First-principles data

1. SrPd2AsP3 [Imm2]: r2SCAN meta-GGA conventional cell volume (Z = 2) 283.9 Å³, volume per atom 20.28 Å³
2. TlLiTi4O8 [F-43m]: MACE-MPA-0 (machine-learned potential) unit cell volume 685.7 Å³, number of atoms in the cell 56
3. Cs2HfCl4Br2 [C2/m]: HSE06 hybrid DFT volume of the conventional unit cell (18 atoms) 632.4 Å³
4. PdInSb [Fmmm]: MACE-MPA-0 (machine-learned potential) cell volume V 522.3 Å³, number of atoms in the cell 24, volume per atom 21.76 Å³